SnNiSc (P-62m) by r2SCAN => formation enthalpy -0.65 eV atom⁻¹
amorphous TiO2, electrons trapped by the film itself, mean over sites by HSE06 (remark: this method failed its lab check; a learned potential made the glass; often metastable) => (2−/−) thermodynamic transition level above the valence band edge 4.24 eV, (2−/−) thermodynamic transition level below the conduction band edge 0.00 eV